| formula | symmetry | method | result |
|---|---|---|---|
| orthorhombic CaMg4Ir | No. 51 | r2SCAN meta-GGA | bare Drude plasma energy 3.90 eV; lowest principal unscreened plasma frequency 3.09 eV; ħω of the lowest plasmon 10.24 eV; negative of the ratio of the real to the imaginary part of the permittivity at 633 nm 0.85; solar-weighted absorptance of an optically thick sample 32 %; daylight transmittance of a 10 nm film 39 % |
| orthorhombic Ca2GaBi2 | No. 36 | r2SCAN+rVV10 | bare Drude plasma energy 2.97 eV; lowest principal unscreened plasma frequency 0.50 eV; ħω of the lowest plasmon 12.37 eV; interband absorption edge 0.45 eV; solar-weighted absorptance of an optically thick sample 52 %; daylight transmittance of a 10 nm film 23 % |
| Th2AlSi2 | Immm | r2SCAN meta-GGA | bare Drude plasma energy 4.22 eV; lowest principal unscreened plasma frequency 3.72 eV; ħω of the lowest plasmon 14.90 eV; negative of the ratio of the real to the imaginary part of the permittivity at 633 nm 0.01; solar-weighted absorptance of an optically thick sample 40 %; daylight transmittance of a 10 nm film 17 % |
| tetragonal MgAu3Al2 | No. 123 | r2SCAN meta-GGA | bare Drude plasma energy 8.22 eV; lowest principal unscreened plasma frequency 7.54 eV; ħω of the lowest plasmon 15.98 eV; negative of the ratio of the real to the imaginary part of the permittivity at 633 nm 1.3; solar-weighted absorptance of an optically thick sample 17 %; daylight transmittance of a 10 nm film 18 % |